Computed values

Hg2MnZnS2Se2 (space group P1)
functional: r2SCAN+rVV10
remark: doubtful: it includes the strain energy of another functional's geometry
formation energy: -0.60 eV/atom

CsGeBr3 (space group Pnma)
functional: HSE06
formation energy: -1.20 eV/atom

Au2ZnCl4 (space group I-42m, tetragonal)
functional: PBEsol
formation energy: -0.40 eV/atom

ThCr2Si2-type BaRu2As2
functional: SCAN
formation energy: -0.82 eV/atom

FeCoPt4 (space group P21/m)
functional: r2SCAN
formation energy: -0.18 eV/atom

InAl5PSb5 (space group P3m1, trigonal)
functional: HSE06
remark: doubtful: it includes the strain energy of another functional's geometry
formation energy: -0.28 eV/atom

B2 TiPt (space group Pm-3m, cubic)
functional: r2SCAN
formation energy: -0.83 eV/atom

Pd3Sn7 (space group Im-3m, cubic)
functional: r2SCAN
formation energy: -0.19 eV/atom

Hf2ZrTaW4Si4 (space group Amm2, orthorhombic)
functional: r2SCAN+SOC
formation energy: -0.41 eV/atom

V4Pt (space group C2/m, monoclinic)
functional: r2SCAN+rVV10
formation energy: -0.30 eV/atom

CoFeP2O7 (space group P1, triclinic)
functional: r2SCAN+U
formation energy: -2.18 eV/atom

CdGa2S4 (space group P-42m)
functional: PET-OMat-S (machine-learned potential)
formation energy: -0.67 eV/atom

Zn2RhCu (space group P4mm, tetragonal)
functional: WC
formation energy: -0.14 eV/atom

Ag3P11 (space group Cm, monoclinic)
functional: r2SCAN+rVV10
formation energy: -0.05 eV/atom

Ti2W2SSe7 (space group P3m1)
functional: SCAN
remark: doubtful: it includes the strain energy of another functional's geometry
formation energy: -0.83 eV/atom

KAg2IrCl6 (space group R-3, rhombohedral)
functional: r2SCAN+rVV10
formation energy: -1.01 eV/atom